Q: What does r2SCAN+rVV10 give for PaOBr3 [C2/m] (remark: without LO-TO splitting)?
A: The highest zone-center phonon frequency is 583 cm⁻¹.

Q: What does DFT-r2SCAN give for Y2Pd9Zn [P4/mmm]?
A: The bulk modulus is 145 GPa.

Task: estimate the DFT-r2SCAN result for Al8N2P4SbAs [Amm2] (-0.75% uniaxial strain along [001]).
Answer: density of states within about 0.4 eV of the Fermi level 0.040 states/eV per atom, energy relative to the unstrained cell 0.265 meV/atom and uniaxial stress, positive in tension -0.605 GPa

Task: estimate the DFT-r2SCAN result for Zn3WN4 [Pmn21] (at 300 K).
Answer: lattice thermal conductivity 37 W/(m K), isotopically pure lattice thermal conductivity 42 W/(m K), lattice thermal conductivity in 100 nm grains 14 W/(m K), lattice thermal diffusivity 14 mm²/s, isochoric heat capacity 2.56 MJ/(m³ K) and heat capacity weighted anharmonic linewidth percent of frequency 0.57

Task: estimate the r2SCAN + SOC result for Ti3Mn2Fe [P4/mmm].
Answer: magnetic anisotropy constant 0.039 MJ/m³, magnetic hardness parameter 0.76, bound on the energy product 17 kJ/m³ and spin magnetisation 0.29 T

Task: estimate the r2SCAN+rVV10 result for a randomly mixed alloy of HfxCr1−xSe2 (x = 0.952) [P-3m1].
Answer: mixing energy 3.9 meV/atom, interaction parameter 0.258 eV per shared site, net spin moment 0.05 μB/atom, density 7.34 g/cm³ and volume above Vegard's law -0.2 %

Q: What does r2SCAN+U give for CrVO3 [R-3]?
A: The mean on site force constant (Cr) is 345 N/m, the mean on site force constant (V) is 303 N/m and the mean on site force constant (O) is 226 N/m.

Q: What does r2SCAN+U give for Li2UBr6 [C2/m]?
A: The effective density of valence states at 300 K is 2.9e+20 per cm³, the distance to the next valence band of its spin is 0.03 eV and the distance to the valence top of the other spin is 0.54 eV.

Task: estimate the DFT-r2SCAN result for La4RuAg [F-43m].
Answer: formation energy -0.26 eV per atom

Task: estimate the r2SCAN+rVV10 with HSE06 band edges result for the 4H SiC(11-20)/tetragonal TlAlF4(001) heterojunction.
Answer: valence offset (film less substrate) 1.12 eV and conduction offset (film less substrate) -1.00 eV

Q: What does DFT-PBEsol give for MnCu4In [F-43m] (+1% uniaxial strain along [110])?
A: The lowest optical phonon at the zone centre (negative if imaginary) is 77.14 cm⁻¹.

Task: estimate the DFT-r2SCAN result for Ta4NbMo5 [P4/mmm].
Answer: colour CIELAB (L*) 77, colour CIELAB (a*) 3, colour CIELAB (b*) 1 and colour CIELAB (C*) 3

Q: What does DFT-HSE06 give for Fr3ICl2 [P-3m1]?
A: The calculated least direct gap is 4.54 eV, the calculated band gap with spin-orbit coupling is 4.20 eV and the calculated least direct gap with spin-orbit coupling is 4.20 eV.

Task: estimate the r2SCAN with HSE06 band edges result for substitutional Mo on the vanadium site in YVO4 [Cmcm] (remark: further charges may be stable).
Answer: unpaired electrons (charge +1) 0.00 and unpaired electrons (charge 0) 1

Q: What does DFT-r2SCAN give for KPO3NH3 [P21/c]?
A: The distance to the next valence band is 0.00 eV.

Q: What does r2SCAN+rVV10 give for Ba2OTe [Cmcm]?
A: The elastic constant (C44) is 6.9 GPa, the elastic constant (C55) is 20.9 GPa and the elastic constant (C66) is 30.2 GPa.

Task: estimate the r2SCAN+U result for Mg3MnO2(BO3)2 [C2/m].
Answer: isochoric specific heat at 298 K 0.803 J/(g K)

Q: What does SevenNet-l3i5 (machine-learned potential) give for CeLi2Au3 [P4/mmm]?
A: The volume is 18.5 Å³ per atom.

Q: What does WC give for NaPbTiBiO6 [F-43m]?
A: The calculated smallest direct gap is 0.908 eV.

Q: What does r2SCAN+rVV10 give for PbTcO4I [C2/m]?
A: The energy above hull is 44 meV/atom, the cohesive energy is 4.55 eV/atom, the density is 5.22 g/cm³ and the formation energy with spin-orbit coupling is -1.281 eV/atom.

Task: estimate the DFT-HSE06 result for the (10-10) surface of MgIn2P2 [P63/mmc] (10.2 Å film).
Answer: work function 5.04 eV

Task: estimate the r2SCAN+rVV10 with HSE06 band edges result for the cubic NaCl(100)/trigonal CaMg2As2(10-11) heterojunction.
Answer: valence offset (film less substrate) -4.34 eV and conduction offset (film less substrate) 0.503 eV

Task: estimate the DFT-HSE06 result for substitutional C on the Zr site in a-Zr33.33O66.67 (mean over sites) (remark: this method failed its lab check; a learned potential made the glass; only 3 of 6 sites gave a value).
Answer: effective correlation energy U (charge -1) -1.31 eV

Q: What does DFT-r2SCAN give for Sr2ZnIn3 [Cm]?
A: The elastic constant (C11) is 74.8 GPa, the elastic constant (C12) is 21.7 GPa, the elastic constant (C13) is 18.3 GPa, the elastic constant (C22) is 86.6 GPa, the elastic constant (C23) is 25.7 GPa and the elastic constant (C33) is 76.2 GPa.